Simulation summary

r²SCAN predicts that half-Heusler ErAuSn (F-43m) (at 300 K) has a frequency below which heat is carried in 100 nm grains (50%) of 62 cm-1 and a frequency below which heat is carried in 100 nm grains (90%) of 123 cm-1.
r2SCAN+U gives cubic double perovskite NbCrSr2O6 a nearest neighbours (Cr–O) of 1.97 Å, a nearest neighbours (Nb–O) of 1.98 Å and a nearest neighbours (Sr–O) of 2.79 Å.